Crystal  Space group  Functional  Result
intermetallic Pt2NiAl  I4/mmm  r2SCAN  energy above hull 24 meV/atom; cohesive energy 5.59 eV/atom; states at Fermi level 0.59 per eV per atom; unenhanced Sommerfeld coefficient 5.52 mJ/(mol K²); density 14.48 g/cm³; formation energy with spin-orbit coupling -0.665 eV/atom
La8ZnSi2 (lanthanum zinc silicide)  C2/m  r2SCAN  energy above hull 53 meV/atom; cohesive energy 4.18 eV/atom; states at Fermi level 1.00 per eV per atom; unenhanced Sommerfeld coefficient 25.9 mJ/(mol K²); density 6.21 g/cm³
Ca2Cu3Si  Cm  r2SCAN  energy above hull 48 meV/atom; cohesive energy 3.68 eV/atom; states at Fermi level 0.44 per eV per atom; unenhanced Sommerfeld coefficient 6.18 mJ/(mol K²); density 4.52 g/cm³
LaNiAs (lanthanum nickel arsenide)  P63/mmc  r2SCAN  energy above hull 47 meV/atom; cohesive energy 5.00 eV/atom; states at Fermi level 0.31 per eV per atom; unenhanced Sommerfeld coefficient 2.19 mJ/(mol K²); density 7.34 g/cm³
Sr4CaTe5  I4/mmm  r2SCAN+rVV10  isochoric heat capacity (50 K) 130 J/(mol K); isochoric heat capacity (100 K) 206 J/(mol K); isochoric heat capacity (200 K) 237 J/(mol K); isochoric heat capacity (298 K) 244 J/(mol K); isochoric heat capacity (600 K) 248 J/(mol K); isochoric heat capacity (1000 K) 249 J/(mol K)
intermetallic Mg8RhIn2  Immm  r2SCAN  energy above hull 19 meV/atom; cohesive energy 2.37 eV/atom; states at Fermi level 0.29 per eV per atom; unenhanced Sommerfeld coefficient 7.5 mJ/(mol K²); density 3.77 g/cm³
ZnBeO2  I-42d  r2SCAN, harmonic, at constant volume  harmonic heat capacity at 298 K by r2SCAN 65.6 J/(mol K)
LaIrSb  I41md  r2SCAN+rVV10  energy above hull 69 meV/atom; cohesive energy 5.83 eV/atom; states at Fermi level 0.45 per eV per atom; unenhanced Sommerfeld coefficient 3.15 mJ/(mol K²); density 10.06 g/cm³; formation energy with spin-orbit coupling -0.941 eV/atom
La3Ag2Ga  P-3m1  r2SCAN  energy above hull 19 meV/atom; cohesive energy 3.78 eV/atom; states at Fermi level 0.88 per eV per atom; unenhanced Sommerfeld coefficient 12.42 mJ/(mol K²); density 7.05 g/cm³
VGe  P213  PBEsol+DMFT  electronic heat capacity coefficient γ 3.100 mJ/(mol K²)
Li3Cr2HfS6 (lithium chromium hafnium sulfide)  C2/m  r2SCAN  energy above hull 33 meV/atom; cohesive energy 4.40 eV/atom; states at Fermi level 0.42 per eV per atom; unenhanced Sommerfeld coefficient 11.9 mJ/(mol K²); density 4.08 g/cm³; formation energy with spin-orbit coupling -1.418 eV/atom
ScRhGe  Pnma  PBEsol+DMFT  electronic heat capacity coefficient γ 2.628 mJ/(mol K²)
intermetallic ScMgPt2Ga2  P-3m1  r2SCAN  energy above hull 35 meV/atom; cohesive energy 4.73 eV/atom; states at Fermi level 0.41 per eV per atom; unenhanced Sommerfeld coefficient 5.82 mJ/(mol K²); density 9.94 g/cm³; formation energy with spin-orbit coupling -0.918 eV/atom
SrMgVF6 (strontium magnesium vanadium fluoride)  P-31c  r2SCAN+U  vibrational entropy (50 K) 17.1 J/(mol K); vibrational entropy (100 K) 59.4 J/(mol K); vibrational entropy (200 K) 146.7 J/(mol K); vibrational entropy (298 K) 217.8 J/(mol K); vibrational entropy (600 K) 360.9 J/(mol K); vibrational entropy (1000 K) 472.5 J/(mol K)
intermetallic Ca2AgAl  P4/mmm  r2SCAN  energy above hull 76 meV/atom; cohesive energy 2.88 eV/atom; states at Fermi level 0.61 per eV per atom; unenhanced Sommerfeld coefficient 5.80 mJ/(mol K²); density 3.51 g/cm³
GdCu3O3 (gadolinium copper oxide)  P2/c  PET-OMat, harmonic, at constant volume, on a structure that the potential relaxed and DFT didn't  harmonic heat capacity at 298 K by a learned potential 147.0 J/(mol K)